r²SCAN+rVV10 predicts that barium arsenide [P3̄m1] has a ΔE_hull of 25 meV atom⁻¹, a cohesive energy per atom of 3.89 eV atom⁻¹ and a ρ of 4.98 g/cm³. In the lab, Ba3As2 (phase not stated) shows a density of 4.1 g/cm³ (288 K).
PET-MAD-S 1.6 (machine-learned potential) predicts that Zn2ZrO4 [Imma] (remark: without LO-TO splitting) has a highest optical phonon frequency at Γ of 667 cm⁻¹.
r²SCAN gives Ta₄GaGe [P4/mcc] a real part of the dielectric constant at a wavelength of 633 nm of 7.1 and an ε″(633 nm) of 22.
r²SCAN gives Hf₆CuTe₂ [P6̄2m] a 450 nm reflectance of 49 %, a 550 nm reflectance of 50 %, a 633 nm reflectance of 50 % and a 650 nm reflectance of 52 %.